formula	space group	method	volume [Å3/atom]
Zr3SeCl7	P3m1	r²SCAN+rVV10	25
BaFePtP2	F222	DFT-PBEsol	19